Computed values

1. Au14GeIn (Amm2): r2SCAN meta-GGA unit cell volume (Z = 2) 570.2 Å³, volume per atom 17.82 Å³
2. Hf3N (P6322): HSE06 hybrid DFT cell volume V (8 atoms) 139.8 Å³, volume per atom 17.47 Å³
3. AuBi2CuO2Se2 (P-4m2): r2SCAN meta-GGA unit cell volume (8 atoms) 146.0 Å³, volume per atom 18.25 Å³
4. Al2AsInSb2 (P3m1): r²SCAN+SOC volume of the conventional unit cell (6 atoms) 174.2 Å³, volume per atom 29.03 Å³
5. FO3SSb (P2_1/m): SevenNet-0 (machine-learned potential) unit cell volume 214.5 Å³, number of atoms in the cell 12, volume per atom 17.87 Å³
6. silver tin diselenide (R-3m): r²SCAN+rVV10 unit cell volume (hexagonal axes) 271.9 Å³, number of formula units Z 3, volume per atom 22.66 Å³
7. Sb2Se2Sn2Te3 (Cm): HSE06 hybrid DFT cell volume V (18 atoms) 569.8 Å³
8. BaO6SrZr2 (P4/mmm): rigid-ion Morse (force field) unit cell volume 145.8 Å³, number of formula units Z 1, volume per atom 14.58 Å³
9. TiPtNi (Imm2): DFT (PBEsol) volume of the unit cell 80.88 Å³, number of atoms in the cell 6, volume per atom 13.48 Å³
10. iridium(III) iodide (C2/m): rVV10 unit cell volume (Z = 4) 536.8 Å³
11. CsH2KO2 (P1): DFT-LDA (remark: doubtful: it relaxed to a cell whose proportions differ from the given one's by over 8%) unit cell volume 85.30 Å³, number of formula units Z 1
12. Y8BiSb3S6 (P-6m2): PET-OMat-S (machine-learned potential) cell volume (18 atoms) 504.2 Å³
13. Ir2Si (P-3m1): r²SCAN+rVV10 conventional cell volume (3 atoms) 40.65 Å³
14. AlB2Fe5Nb2 (P4/mbm): r2SCAN meta-GGA unit-cell volume 216.6 Å³, number of atoms in the cell 20
15. NbIr3 (P63/mmc): HISS+SOC volume of the unit cell 115.6 Å³, number of formula units Z 2
16. gallium antimonide: DFT (PBE) unit cell volume 240.1 Å³, number of formula units Z 4